Computed values

TaSnInO6 in P312, #149
functional: r2SCAN
high-frequency dielectric constant ε_∞ (r2SCAN): 4.78

AlMgLa3S7 in P63, #173
functional: r2SCAN
high-frequency dielectric constant ε_∞ (r2SCAN): 6.01

rocksalt BaO
functional: r2SCAN
high-frequency dielectric constant ε_∞ (r2SCAN): 3.88
expt.: electronic permittivity = 3.83 (rocksalt)

AlGeSe3 in P-31m, #162
functional: r2SCAN
high-frequency dielectric constant ε_∞ (r2SCAN): 7.67